Formula  Space group  System  Theory  Remark  Result
ordered Cd₀.₂Zn₀.₈Te₀.₈S₀.₂  Imm2  cerium substituting for cadmium (Ce_Cd), in the growth that favours it most  r2SCAN+rVV10 with HSE06 band edges  further charges may be stable  formation energy with Fermi level at valence band top (charge +2) 0.95 eV; formation energy with Fermi level at valence band top (charge +1) 0.41 eV; formation energy with Fermi level at valence band top (charge 0) 2.20 eV
B1 Ca1 Co2 Si1  I4mm  -  DFT-r2SCAN  -  interband ε2 (0.5 eV) 21; interband ε2 (0.75 eV) 17; interband ε2 (1 eV) 21; interband ε2 (1.25 eV) 21; interband ε2 (1.5 eV) 19; interband ε2 (2 eV) 12